Ag1 Ni1 S3 Sb1 (space group P2_12_12_1), substitutional Sr impurity at the Ag site (Sr_Ag) by r2SCAN with HSE06 band edges -> transition level ε(+/0) measured from the VBM 1.68 eV, transition level ε(+/0) measured down from the CBM 0.04 eV